Simulation summary

When CsBaI3 [Pnma] is calculated with r2SCAN+rVV10, the bulk modulus K is 13 GPa.
We ran r2SCAN+U+rVV10 on BaSr2MnCl8 [P2/m, #10] and found that its magnetisation μ_0M is 0.16 T.
We ran r2SCAN with HSE06 band edges on the O self-interstitial in Ag3BO3 [R-3c, #167] (remark: further charges may be stable) and found that its number of unpaired electrons (q = 0) is 2, its number of unpaired electrons (q = -1) is 1 and its number of unpaired electrons (q = -2) is 0.00.
When NiPt9Ga2 [P4/mmm] is calculated with DFT-r2SCAN, the nickel electric field gradient (V_zz) is -5.91 ×10²¹ V/m², the quadrupole asymmetry parameter for nickel is 0.76, the magnitude of C_Q(Ni) is 23.2 MHz, the highest Ni NQR frequency is 12.6 MHz, the gallium electric field gradient (V_zz) is 0.21 ×10²¹ V/m² and the quadrupole asymmetry parameter for gallium is 0.65.
We ran DFT-r2SCAN on LaAu5In [I-4m2, #119] and found that its position of the reflectivity dip is 740 nm and its R at the reflectance dip is 57 %.
When MnCoRuGa [F-43m, #216] is calculated with r2SCAN+SOC, the orbital magnetic moment of cobalt with spins along [1 −1 1] is 0.036 Bohr magnetons and the orbital magnetic moment of cobalt with spins along [110] is 0.039 Bohr magnetons.
We ran DFT-r2SCAN on a (001)-oriented surface of Au2InSn [Pmmn, #59] (top layer Sn, then 2 Au) and found that its work function φ is 4.4 eV.
When HgUBr3 [R-3, #148] is calculated with r2SCAN+rVV10, the hole eff. mass (ab plane) is 21 m₀.
We ran HSE06+SOC on holes in Ga3AlP4 [I-42m] and found that its Seebeck coefficient S at T = 600 K and doping concentration 1e+18 cm⁻³ is 635 μV K⁻¹, its Seebeck coefficient S at T = 600 K and doping concentration 1e+19 cm⁻³ is 438 μV K⁻¹, its Seebeck coefficient S at T = 600 K and doping concentration 1e+20 cm⁻³ is 247 μV K⁻¹ and its Seebeck coefficient S at T = 600 K and doping concentration 1e+21 cm⁻³ is 88 μV K⁻¹.
We ran HISS on MnIrCoPb [F-43m, #216] (12 GPa) and found that its calculated energy gap is 0.0 eV.
When C7H5Cl2N3 [P-1] is calculated with r2SCAN+rVV10, the average partial charge on carbon by Bader partitioning is 0.46 e, the average partial charge on nitrogen by Bader partitioning is -1.29 e and the average partial charge on chlorine by Bader partitioning is -0.20 e.
We ran r2SCAN+rVV10 on GeSiSe3 [P-31m, #162] (at 600 kelvin) and found that its 50% quantile of the κ_L-weighted phonon frequency distribution is 32 cm^-1 and its 90% quantile of the κ_L-weighted phonon frequency distribution is 79 cm^-1.
We ran r2SCAN+rVV10 with HSE06 band edges on a Si vacancy defect in InSiSe3 [P-31m, #162] (remark: further charges may be stable) and found that its (+1/+2) charge transition level above the VBM is 0.54 eV, its (+1/+2) charge transition level below the CBM is 1.10 eV, its (0/+1) charge transition level above the VBM is 0.87 eV, its donor ionization energy (0/+1) is 0.77 eV, its (−2/0) charge transition level above the VBM is 1.15 eV and its (−2/0) charge transition level below the CBM is 0.49 eV.
When LiScNpS4 [Imma, #74] is calculated with DFT-r2SCAN, the electron effective mass along b is 5.5 m₀, the c-axis electron effective mass is 12 m₀ and the electron effective mass along [100] is 25 m₀.
We ran DFT-r2SCAN on a neutral In vacancy defect (site 2 of 6) in In6SSe8 [Cm, #8] (vs. pure elements, 45 atoms/cell) (remark: doubtful: it includes the strain energy of another functional's geometry) and found that its E_form is 3.8 eV.
We ran DFT-r2SCAN on columbite-type MgNb2O6 (at 300 kelvin) and found that its median heat-carrier MFP is 37 nm, its median speed of heat-carrying phonons is 3.4 km s⁻¹ and its κ-weighted median phonon relaxation time is 10 ps.
We ran AM05 on TiCo7 [P-6m2, #187] (remark: doubtful) and found that its magnetic moment is 1.1 μB per atom.
When Gd3(SeO3)4F [P63mc, #186] is calculated with DFT-r2SCAN, the logarithmic derivative of the magnetic moment with respect to volume is 0.01 and the bulk modulus −V(∂P/∂V) is 53.0 GPa.
When a (10-10)-oriented surface of CaCdPb [P-62m, #189] (film thickness 6.7 Å) is calculated with DFT-PBEsol, the work function φ is 3.3 eV.
We ran DFT-r2SCAN on YPdAs [P63mc, #186] and found that its R(450 nm) is 52 %, its R(550 nm) is 55 %, its R(633 nm) is 56 % and its R(650 nm) is 56 %.
We ran r2SCAN+rVV10 with HSE06 band edges on a S vacancy defect in Cd3TeS2 [Fdd2, #43] (Wyckoff site 8a, x = 0, y = 0, z = 0.14) (remark: further charges may be stable) and found that its (0/+2) charge transition level above the VBM is 0.82 eV and its (0/+2) charge transition level below the CBM is 0.85 eV.
When Sc5In [Cmmm, #65] is calculated with DFT-r2SCAN, the Fermi-level density of states is 0.56 per eV per atom.
We ran DFT-r2SCAN on KCuNi2O6 [Cmcm, #63] and found that its density ρ is 3.99 g/cm³, its E_compound − E_competing phases is -13 meV atom⁻¹ and its cohesion energy is 4.16 eV per atom.
We ran DFT-PBEsol on the (100) surface of Mg5Se4Te [I-4m2] (8.6 Å film) and found that its surface ionization potential is 5.6 eV.